Simulation summary

Within r2SCAN meta-GGA, Ag3Cu3P2S8 (P1) is found to have a vibrational free energy F_vib at T = 50 K of 38 meV atom⁻¹, a vibrational free energy F_vib at T = 100 K of 34 meV atom⁻¹, a vibrational free energy F_vib at T = 200 K of 14 meV atom⁻¹, a vibrational free energy F_vib at T = 298 K of -15 meV atom⁻¹, a vibrational free energy F_vib at T = 600 K of -146 meV atom⁻¹ and a vibrational free energy F_vib at T = 1000 K of -377 meV atom⁻¹. Within TASK, Ag₃Rb₂CsAs₂ (R3̄m, #166) (-4.5% biaxial strain in the (0001) plane) is found to have a theoretical minimum direct band gap of 1.900 eV. HfPoS (P3m1, #156) was studied in r²SCAN+rVV10, where its unscreened Drude plasma frequency ħω_p equals 1.94 eV, its unscreened plasma energy (minimum over polarisation directions) equals 0.46 eV, its lowest plasmon energy equals 0.51 eV, its spectral width of the transmission window above the plasmon equals 0.15 eV, its solar absorptivity of the opaque material equals 58 % and its daylight transmission at 10 nm thickness equals 58 %. Within r2SCAN meta-GGA, Fe(IO3)3 (P63) is found to have a Néel temperature of 27 K, a molecular-field ordering temperature of 39 K, a Curie-Weiss temperature θCW of -48 K, a bandwidth of the spin-wave dispersion of 4.5 meV, a maximum spin-wave velocity of 2.6 km s⁻¹ and a lowest spin-wave speed c_min of 1.4 km s⁻¹. Within HSE06 hybrid DFT, Ba2GaAl (R3m) (remark: doubtful) is found to have a N(E) within ~0.2 eV of EF of 0.361 states/eV per atom and an average vF of 2.669 10⁵ m/s. Within r²SCAN+rVV10, PbK₂I₄ (Cmmm, #65) is found to have an average volume per atom of 47 A^3/atom. IrAlCoO₆ (P3̄1c, #163) was studied in r²SCAN+U, where its magnetization M equals 0.0 μB per atom. ZnPd₅ (Cmmm, #65) was studied in r2SCAN meta-GGA, where its spin polarization at the Fermi level equals -13 %.